Compound  Symmetry  Case  Theory  Result
Cu0.75Ag0.25AlTe2  I-42d  random alloy  r2SCAN+rVV10  formation energy -0.39 eV atom⁻¹
Ge2TeSe  R-3m  -  r2SCAN + spin-orbit coupling  r2SCAN+SOC band gap 0.16 eV
MnNi4Al3  #166  -  r²SCAN  mean Bader basin volume V_Bader of Mn 10.8 Å^3; mean Bader basin volume V_Bader of Ni 16.5 Å^3; mean Bader basin volume V_Bader of Al 6.0 Å^3
NbSb2  C2/m  -  r²SCAN  mean Bader basin volume V_Bader of Nb 16.0 Å^3; mean Bader basin volume V_Bader of Sb 26.4 Å^3
Ca2SnVO6  #14  -  r2SCAN+U  √⟨u²⟩ per Cartesian component for Ca at 298 K 0.081 angstrom; √⟨u²⟩ per Cartesian component for Sn at 298 K 0.054 angstrom; √⟨u²⟩ per Cartesian component for V at 298 K 0.058 angstrom; √⟨u²⟩ per Cartesian component for O at 298 K 0.079 angstrom
vertical Mo0.75W0.25Se2/MoSSe heterostructure of monolayers  -  -  HSE06 with r2SCAN's spin-orbit shift  calculated E_g(MoSSe) 1.938 eV; calculated E_g(Mo0.75W0.25Se2) 1.776 eV
LaIrAs  #109  -1% biaxial strain in the (100) plane  PBEsol  softest optical mode frequency at q = 0 (negative if unstable) 58.19 cm^-1
Rh3Pt  #221  -  r²SCAN  crystal density 14.84 g/cc; mean nearest-neighbour distance 2.711 angstrom; unit-cell edge length a 3.835 angstrom; minimum Rh–neighbor distance d_min 2.711 angstrom
C7H6O4S3  P21/c  -  r2SCAN+rVV10  average net Bader charge per C atom 0.46 e; average net Bader charge per H atom 0.08 e; average net Bader charge per O atom -1.18 e; average net Bader charge per S atom 0.34 e
La(OH)2F  #11  -  r²SCAN  electron m* (∥ b) 0.67 m0; conduction-band effective mass at 5° from the normal to the (001) plane 0.73 m0; electron mass 5° off the a-axis 0.86 m0
SmCoGe  #62  -  r2SCAN, from the Fermi surface  mean free-carrier plasma frequency ω_pl 1.57 eV
CaTiS3  Pnma  -  r²SCAN  K/G 1.78; longitudinal sound velocity 6.82 km/s; transverse speed of sound 3.86 km/s; Debye-averaged speed of sound 4.29 km/s; Debye temperature T_D 472 K; minimum phonon thermal conductivity 1.1 W m⁻¹ K⁻¹
SrZrO3/KTa0.75Nb0.25O3 heterojunction grown on PbHfO3(001)  -  -  a dielectric-dependent hybrid + spin-orbit coupling  valence band step from KTa0.75Nb0.25O3 to SrZrO3 -0.658 eV; calculated E_g(SrZrO3) 5.93 eV; calculated E_g(KTa0.75Nb0.25O3) 3.20 eV
Sr3SbBO3  P63/mmc  at 300 K  r²SCAN  median mean free path of heat-carrying phonons 24 nm; median speed of heat-carrying phonons 2.4 km/s; median τ of heat-carrying phonons 10 ps
ScHfZnGa  #216  -  r²SCAN  plasma frequency 3.05 eV; v_F,rms 3.90 ×10⁵ m/s; product of resistivity and mean free path 23.1 ×10⁻¹⁶ Ω m²
CuIrTe2(10-13) slab  #164  -  PBEsol  work function φ 4.57 eV
Cr2NiRh2  C2/m  -  r²SCAN  abs(C_Q) for Ni 7.01 MHz; highest Ni NQR frequency 3.60 MHz; electric field gradient (EFG) V_zz at rhodium nuclei 0.72 ×10²¹ V/m²; electric field gradient asymmetry η at the rhodium nucleus 0.42
YFe4Si6  #121  -  r²SCAN  net spin moment 0.00 μB per atom
TiIrAl4  #65  -  HSE06  near-Fermi-level density of states (DOS, window half-width ≈ 0.2 eV) 0.242 states/eV per atom
ordered Ba0.5Sr0.5NiAs2  #38  -  r²SCAN  volume per atom 20.8 Å³ per atom
CoCrS2  #115  -  r2SCAN+rVV10  real part of the relative permittivity at 633 nm 7.6; optical dielectric constant (imaginary part, 633 nm) 8.1
C4H6F4Li2N2O11S4  #2  -  r2SCAN+rVV10 shifted to the HSE06 gap  n(0) 1.53; ε_inf 2.35; refractive index at 589 nm 1.55; birefringence in the long-wavelength limit 0.064; refractive-index anisotropy at 589 nm 0.067; reciprocal dispersive power 65
Sc2GaSb  #63  -  r²SCAN  bulk resistivity times mean free path along the axis where the product is largest 77.8 ×10⁻¹⁶ Ω m²
Sr2PdPt2  #71  -  r²SCAN  electric field gradient (EFG) V_zz at strontium nuclei -5.69 ×10²¹ V/m²; electric field gradient asymmetry η at the strontium nucleus 0.62; abs(C_Q) for Sr 42.0 MHz; highest Sr NQR frequency 6.77 MHz; electric field gradient (EFG) V_zz at palladium nuclei 7.03 ×10²¹ V/m²; electric field gradient asymmetry η at the palladium nucleus 0.87